DFT results

DFT (r2SCAN) gives B1 Co1 V1 [#63] a zz component of the V electric-field-gradient tensor in its principal axis system of 1.13 ×10²¹ V/m², a (V_xx − V_yy)/V_zz at the V site of 0.79, an unsigned quadrupole coupling constant (QCC) of V of 1.42 MHz, a highest V NQR frequency of 0.283 MHz, a zz component of the Co electric-field-gradient tensor in its principal axis system of -1.42 ×10²¹ V/m² and a (V_xx − V_yy)/V_zz at the Co site of 0.70.
DFT (r2SCAN) gives Ac1 F8 In1 Na2 [#10] a zz component of the Na electric-field-gradient tensor in its principal axis system of 0.61 ×10²¹ V/m², a (V_xx − V_yy)/V_zz at the Na site of 0.63, an unsigned quadrupole coupling constant (QCC) of Na of 1.53 MHz, a highest Na NQR frequency of 0.814 MHz, a zz component of the In electric-field-gradient tensor in its principal axis system of 12.2 ×10²¹ V/m² and a (V_xx − V_yy)/V_zz at the In site of 0.47.
hybrid DFT (HSE06) gives Ba2PtH6 [Cmce] a calculated lowest direct bandgap of 2.73 eV, a calculated E_gap with SO coupling of 2.62 eV and a calculated direct band gap with SOC of 2.63 eV.
DFT (r2SCAN) gives Co1 Ir2 La6 Pt1 [#146] a DOS at the Fermi level (SOC included) of 0.69 per eV per atom and an atomization energy per atom with SOC of 5.13 eV/atom.
r2SCAN+rVV10 shifted to the HSE06 gap gives Ba8 Bi5 F1 [#82] a calculated excess of the optical onset over the energy gap of 0.26 eV, a threshold energy for direct absorption of 10 per micrometer of 1.78 eV, an α at 589 nm (direct transitions only) of 36 per μm and an ideal solar cell efficiency for a 0.5 μm thick absorber with direct absorption only of 24.0 %.
r2SCAN+rVV10 and r2SCAN predicts that Ca1 Mg1 P2 Se6 [#146] has a Frohlich coupling strength for holes of 1.18, an E_b (hole polaron) of 40 meV and an average energy of the polar longitudinal-optic modes of 33 meV.
HSE06+SOC predicts that Cd1 Hg1 S2 [#33] has an intrinsic Seebeck coefficient at 900 K of -549 uV/K.
DFT (r2SCAN) gives Cu1 Ir1 Sc1 Zr1 [#216] a lightness (L*) of 71, a CIELAB a* of -2, a CIE 1976 b* coordinate of 12 and a CIELAB chroma of 13.
DFT-PBEsol predicts that a neutral Au antisite on the Cu site (Au_Cu) in Au1 Cu4 Zr1 [#216] (vs. pure elements, 24 atoms/cell) has a ΔE_f of 0.1 eV.
r2SCAN+rVV10 with HSE06 band edges predicts that an Al vacancy (V_Al) in Al1 Sb1 [#216] (growth conditions most conducive to defect formation) has a formation energy at the VBM for charge state -1 of 3.14 eV, a formation energy at the VBM for charge state -2 of 3.92 eV and a formation energy at the VBM for charge state -3 of 4.82 eV.
DFT (r2SCAN) gives C2 Sc3 Se2 Y1 [#156] a DOS at the Fermi level of 0.035 per eV per atom.
DFT (r2SCAN) gives Al1 S1 Y2 [#63] a rigidity modulus of 33.2 GPa, an E of 86.7 GPa, a lateral contraction ratio ν of 0.30, a density of 4.26 g/cc, a bulk modulus under hydrostatic loading of 67.3 GPa and a universal anisotropy index (5G_V/G_R + K_V/K_R − 6) of 10.
DFT (r2SCAN) predicts that CeMnAsO [P4/nmm] (at 600 K) has a lattice heat conductivity of 3.9 W m⁻¹ K⁻¹, a κ_L (isotopically pure) of 3.9 W m⁻¹ K⁻¹, a phonon thermal conductivity κ_ph in grains of size 100 nm of 2.9 W m⁻¹ K⁻¹, a lattice contribution to the thermal diffusivity of 1.8 mm²/s, a heat capacity at constant volume (C_v) of 2.18 MJ/(m³ K) and a heat-capacity-weighted anharmonic linewidth-to-frequency ratio in percent of 3.4.
r2SCAN+rVV10 with HSE06 band edges gives a tetragonal Sn(101)/orthorhombic TaVO₅(010) stack (remark: this method failed a lab check: a barrier's change between two metals on one substrate) an n-SBH of 0.02 eV and a p-SBH of 3.48 eV.
r2SCAN+U and HSE06 predicts that B4 Fe3 O12 Sm1 [#155] has a second-order elastic constant C11 of 334 GPa, a second-order elastic constant C12 of 191 GPa, a second-order elastic constant C13 of 112 GPa, a second-order elastic constant C33 of 212 GPa, a second-order elastic constant C44 of 50.5 GPa and a second-order elastic constant C14 of 29.0 GPa.
DFT (r2SCAN) gives Co3 Hf2 Sc1 [#164] a cell volume per atom of 16 Å^3/atom.
DFT (r2SCAN) gives Au1 Pt8 Sr3 [#160] a cell volume per atom of 19 Å^3/atom.
DFT (r2SCAN) gives Li8 O6 Si1 [#185] an electronic dielectric constant of 2.62, an ε_ion of 4.16, a n of 1.62, a n_max − n_min of 0.008, a below-bandgap Fresnel reflectance of 0.056 and an optical polarizability of 11.1 Å³ per formula unit.
DFT (r2SCAN) gives KSmP4O12 [C2/c] a second-order elastic constant C44 of 30.3 GPa, a second-order elastic constant C55 of 30.5 GPa, a second-order elastic constant C66 of 25.6 GPa, a second-order elastic constant C15 of -2.3 GPa, a second-order elastic constant C25 of 4.1 GPa and a second-order elastic constant C35 of -0.9 GPa.
DFT (r2SCAN) gives Co4 Mg1 Zr3 [#166] an orbital-resolved DOS at E_F for Zr 4d (eV⁻¹ per Zr atom) of 0.43 and an orbital-resolved DOS at E_F for Co 3d (eV⁻¹ per Co atom) of 0.19.
DFT (r2SCAN) gives Au4 Ca2 Ga3 Zn1 [#115] a ρλ along the worst axis of 24.5 ×10⁻¹⁶ Ω m².
r2SCAN+rVV10 gives I4/mcm CuAl2(211) on I41/amd SrCu2O2(100) a smallest cross-interface atomic separation of 1.71 Å and an interface dipole Δ of 1.10 eV.
PET-MAD-S 1.6 (machine-learned potential) gives Ta6 Ti1 V1 [#123] a lowest optical-branch frequency at the BZ center (negative for an imaginary mode) of 80.70 cm⁻¹.
DFT (r2SCAN) gives Ca5 Ga2 In1 [#140] a second-order elastic constant C11 of 49.5 GPa, a second-order elastic constant C12 of 27.0 GPa, a second-order elastic constant C13 of 22.6 GPa, a second-order elastic constant C33 of 47.4 GPa, a second-order elastic constant C44 of 26.0 GPa and a second-order elastic constant C66 of 34.4 GPa.